First-principles data

At the r2SCAN level, the (100) surface of FePdTeO6 in P42nm (top layer O, then 2 O) shows a magnetization integrated within the sphere around each topmost Fe atom of 3.52 μB and a magnetization integrated within the sphere around each topmost Pd atom of 0.39 μB.

According to r2SCAN+rVV10, the (001) surface of MnPS3 in C2/m (top layer 3 S, then P) has a magnetization integrated within the sphere around each topmost Mn atom of 4.34 μB.

According to r2SCAN, the (001) surface of Ba2SrIrO6 in C2/m (top layer a half-occupied layer of Sr, then O) has a magnetization integrated within the sphere around each topmost Ir atom of 1.08 μB.

At the r2SCAN level, the (110) surface of CoSF in P2/m (ending in F over S) shows a magnetization integrated within the sphere around each topmost Co atom of 2.34 μB.

According to r2SCAN, the (10-10) surface of hexagonal MnAs (top layer As, then 2 Mn) has a magnetization integrated within the sphere around each topmost Mn atom of 3.83 μB.

At the r2SCAN level, the (10-11) surface of Zr3Ru4Sb in R-3m (top layer a half-occupied layer of Sb, then Ru) shows a magnetization integrated within the sphere around each topmost Ru atom of 0.00 μB.

At the r2SCAN+U level, the (10-1) surface of Fe2O2(TeO3) in P21/c (top layer O, then O and Fe) shows a magnetization integrated within the sphere around each topmost Fe atom of 3.63 μB.

At the r2SCAN level, the (110) surface of MnRhGe in Ima2 (top layer a half-occupied layer of Rh, then Mn) shows a magnetization integrated within the sphere around each topmost Mn atom of 3.88 μB.

At the r2SCAN level, the (101) surface of MgZnRhO4 in Imma (top layer a half-occupied layer of Mg, then Zn) shows a magnetization integrated within the sphere around each topmost Rh atom of 0.42 μB.

According to r2SCAN+U, the (001) surface of LiMo3O4(PO4)3 in P-1 (top layer O, then O) has a magnetization integrated within the sphere around each topmost Mo atom of 0.03 μB.

According to r2SCAN, the (001) surface of Sr6ScRu2O12 in C2/m (ending in O over 2 O) has a magnetization integrated within the sphere around each topmost Ru atom of 1.31 μB.

At the r2SCAN level, the (001) surface of GaRuO4 in P21/c (ending in 2 O over GaRu) shows a magnetization integrated within the sphere around each topmost Ru atom of 1.22 μB.

At the r2SCAN+U level, the (10-11) surface of BaMn2F6 in P-31m (ending in F over F and Mn) shows a magnetization integrated within the sphere around each topmost Mn atom of 4.11 μB.

At the r2SCAN level, the (001) surface of BaCo2Ge2 in I4/mmm (top layer a half-occupied layer of Ba, then Ge) shows a magnetization integrated within the sphere around each topmost Co atom of 1.34 μB.

According to r2SCAN, the (0001) surface of Hf6FeGa2 in P-62m (top layer a half-occupied layer of Hf3Fe, then Hf3Ga2) has a magnetization integrated within the sphere around each topmost Fe atom of 2.34 μB.

According to r2SCAN, the (110) surface of NpCu4Al8 in I4/mmm (top layer a half-occupied layer of Cu, then 2 Al) has a magnetization integrated within the sphere around each topmost Np atom of 3.48 μB.

At the r2SCAN level, the (001) surface of AgSiTeO6 in C2/c (top layer a half-occupied layer of Ag, then 3 O) shows a magnetization integrated within the sphere around each topmost Ag atom of 0.04 μB.

According to r2SCAN, the (101) surface of orthorhombic Gd2TiO5 (top layer O, then Ti) has a magnetization integrated within the sphere around each topmost Gd atom of 6.80 μB.

According to r2SCAN, the (100) surface of SrCoZn2Ga in P4/mmm (top layer a half-occupied layer of SrZn, then CoZnGa) has a magnetization integrated within the sphere around each topmost Co atom of 1.00 μB.

According to r2SCAN, the (101) surface of Fe5Al2Si in I4/mmm (top layer a half-occupied layer of Fe, then Fe and Al) has a magnetization integrated within the sphere around each topmost Fe atom of 2.95 μB.

According to r2SCAN, the (10-10) surface of Ti6In2N in P-3m1 (top layer TiIn, then 2 Ti) has a magnetization integrated within the sphere around each topmost Ti atom of 0.67 μB.

At the r2SCAN+U level, the (010) surface of Ce2NCl3 in Ibam (top layer Cl, then Ce) shows a magnetization integrated within the sphere around each topmost Ce atom of 0.94 μB.

At the r2SCAN+U+rVV10 level, the (10-11) surface of TiBr2 in P-3m1 (top layer Br, then Ti) shows a magnetization integrated within the sphere around each topmost Ti atom of 1.60 μB.

At the r2SCAN level, the (101) surface of MnSn2 in I4/mcm (top layer Sn, then Mn) shows a magnetization integrated within the sphere around each topmost Mn atom of 3.91 μB.

At the r2SCAN+rVV10 level, the (11-1) surface of V5Te8 in C2/m (top layer 2 Te, then V2Te2) shows a magnetization integrated within the sphere around each topmost V atom of 1.68 μB.

At the r2SCAN level, the (001) surface of MnCuAs in Pnma (top layer Mn, then As) shows a magnetization integrated within the sphere around each topmost Mn atom of 4.03 μB.

According to r2SCAN, the (115) surface of V6O13 in Fmmm (ending in 5 O over V) has a magnetization integrated within the sphere around each topmost V atom of 0.83 μB.